With hybrid DFT (HSE06), we obtain for the V(N) defect in triclinic Mg4ZrN4 (#2) (2i site at (0.02, 0.32, 0.88)) (remark: further charges may be stable) a trap level Et − Ev (+3/+2) of 1.12 eV, a trap depth Ec − Et (+3/+2) of 1.29 eV, a trap level Et − Ev (+2/+1) of 1.14 eV, a trap depth Ec − Et (+2/+1) of 1.27 eV, a trap level Et − Ev (+1/0) of 2.38 eV and a trap depth Ec − Et (+1/0) of 0.03 eV. Calculations on the Hf(i) defect in orthorhombic barium hexafluorohafnate (#67) with hybrid DFT (HSE06) yield a trap level Et − Ev (+4/+3) of 5.67 eV, a trap depth Ec − Et (+4/+3) of 3.86 eV, a trap level Et − Ev (+3/+2) of 6.61 eV, a trap depth Ec − Et (+3/+2) of 2.92 eV, a trap level Et − Ev (+2/+1) of 7.26 eV and a trap depth Ec − Et (+2/+1) of 2.27 eV. With hybrid DFT (HSE06), we obtain for the Se(i) defect in tetragonal ordered BeTe0.5Se0.5 (#122) (remark: further charges may be stable) a trap level Et − Ev (+2/0) of 0.18 eV, a trap depth Ec − Et (+2/0) of 2.77 eV, a trap level Et − Ev (0/-2) of 2.81 eV and a trap depth Ec − Et (0/-2) of 0.15 eV. With r2SCAN with HSE06 band edges, we obtain for Cr on Sn's site in Sr2SnO4 (Cmce) a trap level Et − Ev (+2/+1) of 0.97 eV, a trap depth Ec − Et (+2/+1) of 3.64 eV, a trap level Et − Ev (+1/0) of 1.66 eV, a trap depth Ec − Et (+1/0) of 2.94 eV, a trap level Et − Ev (0/-1) of 2.49 eV and a trap depth Ec − Et (0/-1) of 2.11 eV. Calculations on La on Sr's site in SrBe2N2 (I4/mcm) with r2SCAN with HSE06 band edges yield a trap level Et − Ev (+1/0) of 3.02 eV and a trap depth Ec − Et (+1/0) of 0.04 eV. With DFT (r2SCAN), we obtain for a C(O)-Nb(Zr) pair in m-zirconium oxide (remark: the host may rearrange around C_O–Nb_Zr(+5); C_O–Nb_Zr(+5) may not be converged) a trap level Et − Ev (+5/+3) of 1.65 eV. Calculations on the Pb(i) defect in rock-salt lead(II) telluride (#225) with DD-RSH-CAM (remark: further charges may be stable) yield a trap level Et − Ev (+2/+1) of 0.93 eV, a trap depth Ec − Et (+2/+1) of 0.00 eV, a trap level Et − Ev (+1/0) of 0.93 eV and a trap depth Ec − Et (+1/0) of 0.00 eV. Calculations on the Al(Mg) defect in trigonal Mg2Ga2SeS4 (#164) with hybrid DFT (HSE06) yield a trap level Et − Ev (+1/0) of 1.31 eV and a trap depth Ec − Et (+1/0) of 0.03 eV. With r2SCAN+rVV10 with HSE06 band edges, we obtain for the K(Ba) defect in orthorhombic BaSnS3 (#62) (remark: further charges may be stable) a trap level Et − Ev (+1/-1) of 0.28 eV and a trap depth Ec − Et (+1/-1) of 1.41 eV. With hybrid DFT (HSE06), we obtain for an Al(Mg)-V(O) pair in rock-salt magnesia a trap level Et − Ev (+3/+2) of 2.26 eV, a trap depth Ec − Et (+3/+2) of 4.28 eV, a trap level Et − Ev (+2/+1) of 3.29 eV and a trap depth Ec − Et (+2/+1) of 3.25 eV. With r2SCAN with HSE06 band edges, we obtain for N on O's site in Ca6SnO8 (Fm-3m) (site 24e at 0.22 0 0) a trap level Et − Ev (+1/0) of 1.31 eV and a trap depth Ec − Et (+1/0) of 3.59 eV. Calculations on the V(S) defect in monoclinic P2N6H10S (#14) with DD-RSH-CAM yield a trap level Et − Ev (+2/+1) of 2.01 eV, a trap depth Ec − Et (+2/+1) of 5.29 eV, a trap level Et − Ev (+1/0) of 2.34 eV, a trap depth Ec − Et (+1/0) of 4.96 eV, a trap level Et − Ev (0/-1) of 6.58 eV and a trap depth Ec − Et (0/-1) of 0.72 eV.